Computed values

disodium disilicate [Pbcn, No. 60] by r2SCAN => calculated direct gap Eg^dir 5.30 eV
LaCuSe3 [R-3c, No. 167] by MACE-MPA-0 (machine-learned potential) => Voigt–Reuss–Hill shear modulus 9.50 GPa, modulus of elasticity (Hill average) 27.35 GPa, elastic constant C11 104.0 GPa, elastic constant C12 73.80 GPa, elastic constant C13 56.66 GPa, elastic constant C33 97.04 GPa
BaAg2PbCl6 [R3, No. 146] by HSE06 => calculated Eg 4.0 eV
Lu15In4NbN20 [R3m, No. 160], (01-18)-oriented surface by r2SCAN => surface energy γ 1.5 J m-2
Y3SnTe2 [Immm] by r²SCAN+rVV10 => real part of the dielectric function at 633 nm 7.1, imaginary permittivity ε″ at 633 nm 11
FeRh2Cd [P4/mmm, No. 123] by r2SCAN => K0 178 GPa
Sr23CuSn4O32 [P2/m, No. 10] by r²SCANh (remark: the magnetic order is undecided) => net magnetic moment μ 0.0 μ_B/atom
La2MnPd9 [P4/mmm, No. 123] by r2SCAN => volume 17 Å3/atom